Computed values

Formula	Space group	Method	Result
YNiGe2	#166	HSE	volume of the conventional unit cell (hexagonal axes) 211.2 Å³; number of formula units Z 3; volume per atom 17.60 Å³
Sr2Ag2AsBi	#187	GGA-PBEsol	volume of the conventional unit cell (6 atoms) 159.4 Å³
Ti6InBi	#200	PET-MAD-S 1.6 (machine-learned potential)	volume of the conventional unit cell (Z = 1) 145.8 Å³
YCuAl3	Pnma	r²SCAN	volume of the conventional unit cell (Z = 4) 356.0 Å³
MgLi2SiSe4	#121	HSE	volume of the conventional unit cell (16 atoms) 373.6 Å³
thorium oxide sulfide	#129	B3LYP	volume of the conventional unit cell 110.0 Å³; number of formula units Z 2; volume per atom 18.34 Å³
manganese distannide	#140	PET-OMat-S (machine-learned potential)	volume of the conventional unit cell (Z = 4) 232.2 Å³
NdMn2Ge2	#139	r²SCAN	volume of the conventional unit cell 190.1 Å³; number of atoms in the cell 10
ZrTiAs	I4/mmm	r²SCAN	volume of the conventional unit cell (Z = 4) 212.4 Å³
In5GaAsPSb4	Cm	GGA-PBEsol	volume of the conventional unit cell (24 atoms) 740.3 Å³; volume per atom 30.85 Å³
Hf3C2	#194	MACE-MPA-0 (machine-learned potential)	volume of the conventional unit cell 152.3 Å³; number of formula units Z 2; volume per atom 15.23 Å³
Nb2MoO6	P42/mnm	r2SCAN+rVV10	volume of the conventional unit cell 209.2 Å³; number of atoms in the cell 18
Zn2Cd3Sn3O8	#5	GGA-PBEsol	volume of the conventional unit cell 475.3 Å³; number of atoms in the cell 32; volume per atom 14.85 Å³
Hf4Ti8Bi3Sb	Cm	r²SCAN	volume of the conventional unit cell (Z = 2) 645.5 Å³; volume per atom 20.17 Å³
zinc nitride fluoride	#26	r2SCAN+rVV10	volume of the conventional unit cell 208.2 Å³; number of formula units Z 4
MgHg3Se4	I-42m	r2SCAN+rVV10	volume of the conventional unit cell 451.2 Å³; number of formula units Z 2